formula, symmetry, functional, remark, total spin moment [μB/formula unit]
NaBiAlOsO6, No. 146, HSE06, -, 0.00
Li2CuSb, No. 216, r2SCAN+rVV10, -, 0.00
Rb3Cu4Se8, P4/m, r2SCAN, -, 0.00
NbB3O7, No. 8, r2SCAN, -, 0.00
NpFe4Al8, No. 139, r2SCAN, -, 3.63
CrOF, No. 92, r2SCAN+rVV10, -, 0.00
AgCuB2Se4, I-4, HSEsol, -, 0.00
ThTeSe2, No. 11, vdW-DF-cx, -, 0.00
Li2NiCl4, No. 65, PBE, other calculations of this phase find no net moment, 2.00
Fe7Rh3PdNi3, No. 99, HISS, "doubtful: the run may have ended in a false, metastable or unconverged electronic or spin state; another spin order may be lower", 26.91
MnCrTeO6, No. 7, r2SCAN+U, -, 1.00
Nb2WB2, P4/mbm, PBE, -, 0.00